1. Ce₂FeGe₄ (Amm2), [100] axis strained uniaxially by +2%: rMS-RPBEl magnetic moment 0.26 μB/atom
2. AgGaSn₂ (P4/mmm), germanium incorporated on the tin sublattice, 12.5% Ge-doped: TM (remark: doubtful) density of states within about 0.4 eV of the Fermi energy 0.359 states/eV per atom
3. TiVB4 (P6/mmm): r2SCAN bulk modulus B_0 277 GPa
4. Ce₃Be₃Cr₂O₁₂ (Ia3̄d): r2SCAN+U shear modulus G 98 GPa, Young's modulus (Y) 252 GPa
5. ScNb₂Mn₃ (P4/mmm): r2SCAN + spin-orbit coupling orbital moment μ_L of Nb for spins parallel to the c axis -0.026 μB, μ_orb of Sc (spins ∥ a) 0.000 μB, μ_orb of Nb (spins ∥ a) -0.024 μB
6. SrCu₃S₄ (Cmmm): r2SCAN+D3(BJ)-ATM E_form -0.70 eV per atom
7. Ni5Cu2Zn5 (C2/m): r2SCAN unscreened intraband plasma energy 5.04 eV, lowest bare plasma energy over all polarisations 4.02 eV, energy of the lowest-lying plasmon 12.61 eV, plasmonic figure of merit −ε′/ε″ at 633 nm 0.47, percentage of solar radiation absorbed by an opaque slab 35 %, daylight transmittance of a 10 nm film 31 %
8. ScCuIn₂ (I4/mmm): r2SCAN optical dielectric constant (real part, 633 nm) -2.5, ε_2 at 633 nm 25
9. K₂SrCdCl₆ (Fm3̄m): HSE06 calculated band gap 5.57 eV
10. Cu₃VTe₂Se₂ (0 1 0) (Cmm2), terminated by a half layer of Cu over Se, from the bulk band edges: HSE06 surface ionization energy 4.62 eV
11. TaSi₂C₃ (P3m1): PBEsol minimum optical phonon frequency ω_min at the Γ point (imaginary modes negative) 83.66 cm⁻¹
12. CsKBiF₆ (P3̄1c): r2SCAN m_e* (∥ ab) 3.1 m_0, effective electron mass in the c direction 3.4 m_0
13. WPtNi₂ (1 0 0) (I4̄m2), 3.6 Å slab: r2SCAN E_surf 2.71 J m⁻²
14. UO₂(SeO₄) (P2₁/c): r2SCAN ΔE_hull 0.0 meV atom⁻¹, cohesive energy 5.08 eV per atom, mass density 5.45 g/cm3, formation energy with SOC -1.961 eV per atom; vs measured: UO2(SeO4) (phase not stated): formation enthalpy -1539.3 kJ/mol (298.15 K)
15. RhNiPt₂Al₄ (Imm2), [010] axis strained uniaxially by -0.8%: HSEsol density of states within about 0.4 eV of the Fermi energy 0.317 states/eV per atom
16. CeFeCl₆ (C2/m): r2SCAN+U+rVV10 maximum spin moment within an atomic sphere 3.64 μB
17. KPt₂S₃ (R3̄m), sulfur-site vacancy: r2SCAN with HSE06 band edges E_ZPL (electron capture, initial charge +1) 1.59 eV, reorganization energy for electron capture by the q = +1 defect 0.26 eV, average phonon energy for electron capture in charge state +1 21 meV, HR factor S, lower limit (e⁻ capture, charge state +1) 12.1, classical NMP barrier (e⁻ capture, initial charge state +1) 1.70 eV, peak photon energy emitted if electron capture by the +1 charge state is radiative 1.33 eV
18. SrMg₈Ir₄ (I4/mmm): r2SCAN second-order elastic constant C11 155 GPa, second-order elastic constant C12 33.3 GPa, second-order elastic constant C13 81.7 GPa, second-order elastic constant C44 25.2 GPa, second-order elastic constant C66 26.4 GPa
19. Ga₂Sb₂Te₅Se (P1): PBEsol average electron effective mass 0.39 m_0
20. MoMn₂Al (Fm3̄m): r2SCAN (remark: doubtful) mean atomic volume 14.5 Å³ per atom
21. YFe5Al (Pnma): r2SCAN mean Bader effective charge Q_B of Y 1.60 e, mean Bader effective charge Q_B of Fe -0.45 e, mean Bader effective charge Q_B of Al 0.67 e
22. CoGe (Pnma): PET-OMat-S (machine-learned potential) mean atomic volume 13.3 Å³ per atom
23. Sr₃BiS₄ (I4/mmm): r2SCAN+rVV10 unscreened intraband plasma energy 4.11 eV, lowest bare plasma energy over all polarisations 0.13 eV, energy of the lowest-lying plasmon 2.23 eV, width of the transparent region above the plasmon frequency 0.91 eV, percentage of solar radiation absorbed by an opaque slab 49 %, daylight transmittance of a 10 nm film 96 %
24. V2OS3 (P-1): r2SCAN+rVV10 mean atomic volume 16.3 Å³ per atom
25. SrPtNpO₆ (P3̄1c): r2SCAN average electron effective mass 6.70 m_0
26. K₂TeO₃ (P3̄), oxygen-site vacancy: r2SCAN with HSE06 band edges E_ZPL (electron capture, initial charge +1) 2.77 eV, reorganization energy for electron capture by the q = +1 defect 0.87 eV, average phonon energy for electron capture in charge state +1 52 meV, HR factor S, lower limit (e⁻ capture, charge state +1) 16.6, classical NMP barrier (e⁻ capture, initial charge state +1) 1.05 eV, peak photon energy emitted if electron capture by the +1 charge state is radiative 1.91 eV
27. PdPt₂Zn₈ (Immm): r2SCAN second-order elastic constant C11 195 GPa, second-order elastic constant C12 109 GPa, second-order elastic constant C13 136 GPa, second-order elastic constant C22 145 GPa, second-order elastic constant C23 115 GPa, second-order elastic constant C33 143 GPa
28. Sr₂PtBr₈ (C2/m): r2SCAN+rVV10 ΔE_hull 71 meV atom⁻¹, cohesive energy 3.40 eV per atom, mass density 4.53 g/cm3, formation energy with SOC -1.407 eV per atom
29. La₃Sb₂Se (P3̄m1): TM mean atomic volume 32.0 Å³ per atom
30. La₄BiNSe₂ (Cmcm): r2SCAN+rVV10 interband contribution to ε_2 at 0.5 eV 38, interband contribution to ε_2 at 0.75 eV 10, interband contribution to ε_2 at 1 eV 8.3, interband contribution to ε_2 at 1.25 eV 5.9, interband contribution to ε_2 at 1.5 eV 4.3, interband contribution to ε_2 at 2 eV 5.6
31. Y₄N₂S₃ (Pnnm): r2SCAN m_h* (∥ c) 0.86 m_0, hole effective mass along the a axis 1.3 m_0
32. baddeleyite-type HfO₂, strontium incorporated on the hafnium sublattice complexed with strontium incorporated on the hafnium sublattice: HSE06 (remark: the host may rearrange around Sr_Hf–Sr_Hf(0); the host may rearrange around Sr_Hf(0)) binding energy E_b ((Sr_{Hf}–Sr_{Hf})⁰ formed from Sr_{Hf}⁰ + Sr_{Hf}⁰, isolated defects minus complex) 1.35 eV